Computed values

Cr$_4$CoZnO$_8$ [F$\bar{4}$3m] was studied in HSE, where its electronic permittivity equals 4.51, its refractive index equals 2.12, its birefringence equals 0.000, its reflectance below the gap equals 0.130 and its electronic polarisability equals 18.7 Å³ per formula unit.